r²SCAN predicts that monoclinic Sc₂Fe₂GeSiB (No. 8) has a heat of formation of -0.49 eV/atom.